Simulation summary

## monoclinic Li3MnAsO6 [C2]
r²SCAN+U shifted to the HSE06 gap results
long-wavelength index of refraction: 2.01
ε∞: 4.04
RI at 589 nm: 2.07
birefringence Δn at long wavelengths: 0.175
birefringence (λ = 589 nm): 0.203
Vd: 22

## monoclinic Ni3(PO4)(P2O7) [P21/c]
r²SCAN+U shifted to the HSE06 gap results
calculated optical absorption onset relative to Eg: 0.00 eV
photon energy at which the direct absorption coefficient reaches 10 μm⁻¹: 1.09 eV
direct-transition absorption coefficient α(589 nm): 9.3 per μm
photovoltaic efficiency limit of a 0.5 μm film from direct optical transitions: 31.5 %

## tetragonal Zr2Ni2Sn [P4/mbm], (201) surface plane, Ni-terminated, with Zr beneath
DFT (r2SCAN) results
surface energy γ: 1.65 J m⁻²

## orthorhombic HfZr2SiO8 [Pmmn]
DFT (r2SCAN) results
remark: doubtful
CBM effective mass: 1.05 m₀

## monoclinic AuInS [P21/c]
r²SCAN with HSE06 band edges results
p-type Fermi-level pinning energy relative to the valence band maximum: 0.15 eV
n-type doping limit below the CBM: -0.60 eV

## alpha-Zn3P2 [P42/nmc]
DFT (r2SCAN) results
calculated widest gap in the density of states around EF: 0.684 eV
calculated highest occupied to lowest unoccupied eigenvalue gap: 0.684 eV
experimental value: band gap 1.5 eV (tetragonal, direct)

## monoclinic CuSnSbSe3 [P21/m], (010) surface plane, 10.0 Å thick layer
DFT (r2SCAN) results
calculated smallest direct gap: 0.693 eV

## monoclinic Sc4In5Ga2 [P2/m]
DFT (r2SCAN) results
logarithmic volume derivative of the magnetic moment: -3.87
hydrostatic bulk modulus: 72.4 GPa

## tetragonal Pb6(BP4O16)(PO4) [P-4]
DFT (r2SCAN) results
distance between the nearest boron and oxygen atoms: 1.46 angstrom
distance between the nearest phosphorus and oxygen atoms: 1.52 angstrom
distance between the nearest lead and oxygen atoms: 2.40 angstrom

## Y5MgRu4 [P4/mmm]
DFT (r2SCAN) results
absorptive part ε2 of the interband dielectric function averaged from 800 to 2500 nm: 22

## Mn9RuSn2 [P-3m1]
DFT (r2SCAN) results
remark: the magnetic order is undecided
maximum magnetic moment on an individual atom: 3.86 μB
magnetization: 0.22 T
spin polarization ratio at the Fermi energy (absolute value): 13 %
energy of the lowest non-ferromagnetic order relative to the ferromagnetic state: -117 meV per magnetic atom

## monoclinic LiZr2(PO4)3 [P21/c]
hybrid DFT (HSE06) results
calculated band-gap energy: 6.36 eV